HSE predicts that ordered Sr0.5Ca1.5NF (P2/c) has a unit cell volume (16 atoms) of 266.4 Å³.

r²SCAN+rVV10 gives LaBi3Te6 (P21/m) a unit cell volume (Z = 2) of 715.2 Å³.

HSE gives CaSc2Pt3 (P4/mmm) a unit cell volume (6 atoms) of 114.1 Å³.

r²SCAN predicts that K2Pd3Se4 (Fddd) has a unit cell volume (72 atoms) of 1860 Å³ and a volume per atom of 25.83 Å³.

MACE-MPA-0 (machine-learned potential) gives Sm2O2S (P-3m1) a unit cell volume (Z = 1) of 89.83 Å³.

r²SCAN gives HfNi2Pd (P4/mmm) a unit cell volume (4 atoms) of 54.88 Å³ and a volume per atom of 13.72 Å³.

GGA-PBE predicts that PdNiZn2 (Pmmm) has a unit cell volume (4 atoms) of 53.13 Å³.

r²SCAN predicts that Cs4La3YO8 (R-3m) has a unit cell volume (hexagonal axes, Z = 3) of 984.5 Å³.

GGA-PBEsol predicts that Sc2AsSb (Imma) has a unit cell volume of 709.6 Å³ and a number of formula units Z of 8.

r²SCAN+rVV10 predicts that MgCuSb (F-43m) has a unit cell volume of 258.2 Å³, a number of formula units Z of 4 and a volume per atom of 21.52 Å³.

OFR2 gives gamma′-Fe3PtN a unit cell volume of 55.74 Å³, a number of formula units Z of 1 and a volume per atom of 11.15 Å³.

r²SCAN predicts that Mg4As2S (P-6m2) has a unit cell volume of 181.9 Å³, a number of formula units Z of 1 and a volume per atom of 25.99 Å³.

HSEsol gives Mg3Zn5Mo8O31(O2) (Pm) a unit cell volume of 632.6 Å³, a number of formula units Z of 1 and a volume per atom of 12.91 Å³.

r²SCAN gives CsPbBr3 (Cmcm) a unit cell volume (20 atoms) of 777.3 Å³.

r²SCAN predicts that PrScPt (I4/mmm) has a unit cell volume (Z = 8) of 585.8 Å³.

GGA-PBEsol predicts that CsTlTaCl6 (P3m1) has a unit cell volume of 253.7 Å³ and a number of atoms in the cell of 9.